Computed values

With r2SCAN meta-GGA, we obtain for CaGeN$_{2}$ in R-3m a unit-cell volume (hexagonal axes) of 213.9 Å³ and a number of atoms in the cell of 12.
Calculations on Mg2ZnSSe2 in I-4m2 with r2SCAN meta-GGA yield a unit cell volume of 286.5 Å³, a number of atoms in the cell of 12 and a volume per atom of 23.87 Å³.
With DFT-LDA, we obtain for CaAl4 in I4/mmm a unit-cell volume of 200.3 Å³, a number of atoms in the cell of 10 and a volume per atom of 20.03 Å³.
Calculations on BaSrPbHfO$_{6}$ in F-43m with optB88-vdW yield a conventional cell volume of 610.3 Å³, a number of atoms in the cell of 40 and a volume per atom of 15.26 Å³.